DFT results

Calculations on Au₂In in #194 with PET-MAD-S 1.6 (machine-learned potential) yield a unit-cell volume of 114.5 Å³ and a number of formula units Z of 2. With r2SCAN, we obtain for Cs₂PtF₄Cl₂ in #139 a volume of the conventional unit cell (Z = 2) of 410.1 Å³ and a volume per atom of 22.78 Å³. With r2SCAN, we obtain for germanium a unit-cell volume (8 atoms) of 183.2 Å³ and a volume per atom of 22.90 Å³. With r2SCAN, we obtain for TiMn6Al5 in Immm a volume of the conventional unit cell (24 atoms) of 341.8 Å³ and a volume per atom of 14.24 Å³. With HSE06, we obtain for Rb₂KCu₃AsP in #160 a unit-cell volume (hexagonal axes, 24 atoms) of 642.1 Å³. Calculations on ScAlF₆ in #148 with r2SCAN yield a volume of the conventional unit cell (hexagonal axes, 24 atoms) of 310.8 Å³. With PET-OMAD-S (machine-learned potential), we obtain for ScBN2 in Pna21 a unit cell volume (16 atoms) of 144.3 Å³. Calculations on HfRu₂FeC in #12 with r2SCAN yield a unit-cell volume (10 atoms) of 126.0 Å³. With LDA, we obtain for In2NP in P-6m2 a volume of the unit cell of 91.61 Å³ and a number of atoms in the cell of 4. Calculations on NaNCO in #148 with r2SCAN yield a volume of the unit cell (hexagonal axes) of 1281 Å³ and a number of atoms in the cell of 72. Calculations on tungsten(VI) oxide in #113 with PBE yield a volume of the conventional unit cell (Z = 4) of 229.6 Å³. Calculations on Mg₂₄LuEu₄ in #217 with PBE+U yield a volume of the conventional unit cell (58 atoms) of 1516 Å³. Calculations on Ti₃Ru₄Zn in #166 with PET-OMat-S (machine-learned potential) yield a conventional cell volume (hexagonal axes, Z = 3) of 344.6 Å³. With PBEsol, we obtain for NiCu in #141 a cell volume (Z = 4) of 86.21 Å³. With AFQMC, we obtain for zinc-blende PbTe in F-43m a volume of the unit cell of 377.1 Å³, a number of formula units Z of 4 and a volume per atom of 47.14 Å³. Calculations on dysprosium antimonide in #225 with r2SCAN yield a cell volume V of 236.7 Å³ and a number of atoms in the cell of 8.